formula	symmetry	theory	result
Ca3Ni2Ge7	Cmmm	DFT-r2SCAN	unit cell volume 452.2 Å³; number of formula units Z 2; volume per atom 18.84 Å³
MnCr2O7	R-3, rhombohedral	r2SCAN+U	unit cell volume (hexagonal axes, Z = 3) 498.6 Å³
Be2Si2AsP3	Pm, monoclinic	DFT-HSE06	unit cell volume 136.6 Å³; number of formula units Z 1
HfPtSe4	P2/m, monoclinic	r2SCAN+D3(BJ)	unit cell volume 140.1 Å³; number of formula units Z 1; volume per atom 23.36 Å³
NbNi7	P-6m2, hexagonal	DFT-PBEsol	unit cell volume (Z = 1) 89.16 Å³
ZrTa2Nb2N5	R3m, rhombohedral	PET-OMat-S (machine-learned potential)	unit cell volume (hexagonal axes, Z = 3) 335.0 Å³
CsNa2Sb	R-3m, rhombohedral	PET-MAD-S 1.6 (machine-learned potential)	unit cell volume (hexagonal axes, Z = 3) 447.5 Å³; volume per atom 37.29 Å³
Y3C4	P4/mnc, tetragonal	DFT-r2SCAN	unit cell volume (Z = 10) 1054 Å³
Rb2GaScO4	P2/m, monoclinic	DFT-PBEsol	unit cell volume (Z = 1) 109.7 Å³; volume per atom 13.71 Å³
ScZr2Ti2Os5	P4/mmm, tetragonal	DFT-r2SCAN	unit cell volume (10 atoms) 161.5 Å³
chromia	Pbca, orthorhombic	r2SCAN+U	unit cell volume 382.4 Å³; number of formula units Z 8
GaAl3AsSb3	P3m1, trigonal	DFT-HSE06	unit cell volume 221.9 Å³; number of formula units Z 1
ordered InTe0.5S0.5	P1, triclinic	SevenNet-l3i5+D3(BJ) (machine-learned potential)	unit cell volume 116.7 Å³; number of atoms in the cell 4
ordered InSe0.5S0.5	P-6m2, hexagonal	PET-MAD-S 1.6+D3(BJ) (machine-learned potential)	unit cell volume 222.9 Å³; number of atoms in the cell 8
ordered Hg0.5Zn0.5S0.5Se0.5	R3m, rhombohedral	RPBE	unit cell volume (hexagonal axes, 12 atoms) 310.7 Å³; volume per atom 25.89 Å³
Sc6Sn2CO	Fm-3m, cubic	DFT-r2SCAN	unit cell volume 718.0 Å³; number of atoms in the cell 40; volume per atom 17.95 Å³